First-principles data

Q: What does Boltzmann equation in r2SCAN give for GdSiBO5 (P21/c) (temperature: 300)?
A: The mean relative phonon linewidth at room temperature (BTE, r2SCAN) is 1.19 % and the ratio of coherence conductivity κc to total lattice thermal conductivity κL at room temperature (BTE with the r2SCAN functional) is 4.65 %.